{"formula": "Eu₂H₃Cl", "sg": "P-3m1, no. 164", "case": "+0.8% (0001) biaxial strain", "xc": "LDA", "maximum local spin moment [μ_B]": 6.801}
{"formula": "LiPaAsO", "sg": "P4/nmm, no. 129", "xc": "r²SCAN", "computed E_g (with SOC) [eV]": 0.00}